First-principles data

[r2SCAN+rVV10] monoclinic Sn3Se2S2 (space group C2/m): electrons per atom (filled shells, Sn 5s) = 1.6, band centre from the valence band top (filled shells, Sn 5s) = -6.15 eV, electrons per atom (filled shells, Sn 5p) = 1.9, electrons per atom (filled shells, Se 4p) = 4.5, band centre from the valence band top (filled shells, Se 4p) = -2.27 eV, electrons per atom (filled shells, S 3p) = 4.6
[r2SCAN+rVV10] Rb2YScTe4 (space group P2/m): electron density of states mass = 1.4 m_e, effective density of conduction states at 300 K = 4.1e+19 per cm³, distance to the next conduction band = 0.02 eV, hole mass = 0.49 m_e, hole density of states mass = 1.0 m_e, effective density of valence states at 300 K = 2.5e+19 per cm³